Computed values

AMSET without the carriers' screening of phonons (r²SCAN's bands fitted to HSE06's, with spin-orbit coupling) gives Au3NbTe4 (space group P-43m) (temperature: 900, bands: hse06, carriers: electrons, doping: 19) an n-type carrier mobility at 900 K computed with AMSET of 6 cm² V⁻¹ s⁻¹, an electron mobility μe at 900 K along the second-highest-mobility axis (AMSET) of 6 cm² V⁻¹ s⁻¹, a polar optical phonon (POP) fraction of intrinsic electron scattering at 900 K of 87 %, an electron POP scattering rate at 900 K (undoped crystal) of 97.8 per ps, a μn from AMSET at 900 K and 10¹⁹ electrons/cm³ of 4 cm² V⁻¹ s⁻¹ and an AMSET n-type conductivity at 900 K for n = 10¹⁹ cm⁻³ of 7 S/cm.